Calculated properties

Within r2SCAN+rVV10, YBiSe3 in #160 is found to have a ratio of bulk to shear moduli (K/G) of 1.68, a longitudinal speed of sound of 3.15 km/s, a sound velocity vT (shear mode) of 1.82 km/s, an average sound velocity of 2.02 km/s, a Debye temperature θD of 196 K and a lower limit of lattice thermal conductivity of 0.40 W m-1 K-1.
Within DFT-r2SCAN, 2H delafossite copper aluminum oxide (-1% (11-20) biaxial strain) is found to have an E_strained − E_unstrained of 3.440 meV/atom and a mean in-plane stress σ∥ (positive = tensile) of -5.311 GPa.
Within r2SCAN and PBEsol+U, AgCrSe2 in R3m is found to have an elastic stiffness constant C11 of 106 GPa, an elastic stiffness constant C12 of 39.5 GPa, an elastic stiffness constant C13 of 54.0 GPa, an elastic stiffness constant C33 of 146 GPa, an elastic stiffness constant C44 of 17.2 GPa and an elastic stiffness constant C14 of -3.9 GPa.
NaLiReCl6 in #163 was studied in DFT-r2SCAN, where its me* (∥ ab) equals 8.7 m₀ and its electron mass parallel to the c-axis equals 27 m₀.
Within HSE06 + SOC, hole carriers in Ti2SnO6 in #162 is found to have a maximum PF/τ at 300 K of 14 ×10¹⁰ W/(m K² s), a maximum PF/τ at 600 K of 34 ×10¹⁰ W/(m K² s) and a maximum PF/τ at 900 K of 49 ×10¹⁰ W/(m K² s).
Within DFT-r2SCAN, Y3Ni7B2 in #166 is found to have a DOS(EF) of 0.59 per eV per atom.
Rh2Ni3 in #71 (-0.75% (001) biaxial strain) was studied in DFT-PBEsol, where its DOS within ~0.2 eV of EF equals 1.910 states/eV per atom, its DOS spin polarization near EF equals -1.22 %, its E_strained − E_unstrained equals 1.821 meV/atom and its mean in-plane stress σ∥ (positive = tensile) equals -3.069 GPa.
Within r2SCAN with HSE06 band edges, the H_i defect in Ca2ZrO4 in #55 is found to have an E(+/−) - E_VBM of 3.53 eV and an E_CBM - E(+/−) of 1.93 eV.